| Compound | Symmetry | Functional | Magnetic moment per atom [μ_B/atom] |
|---|---|---|---|
| CaRh<sub>2</sub>PdB | P4/mmm, No. 123 | r2SCAN | 0.10 |
| TaGaAl<sub>2</sub> | I-4m2, No. 119 | r2SCAN | 0.00 |
| In<sub>4</sub>B<sub>9</sub>N<sub>13</sub> | Cm, No. 8 | r2SCAN | 0.00 |
| MnZr<sub>2</sub>TiS<sub>6</sub> | R3, No. 146 | r2SCAN | 0.30 |